Sr4Mg3F14 (P-62m) / r²SCAN / energy offset between the first and second valence bands: 0.00 eV
tetragonal Ba2HfTe2S2 (I4/mmm) / r2SCAN+rVV10 / energy offset between the first and second valence bands: 0.08 eV